## Ca2LuRuO6 (space group P4/mmm)
r²SCAN results
conventional cell volume (10 atoms): 133.3 Å³
volume per atom: 13.33 Å³

## LaTi2ScO6 (lanthanum titanium scandium oxide) (space group Cm)
GGA-PBEsol results
conventional cell volume: 239.8 Å³
number of formula units Z: 2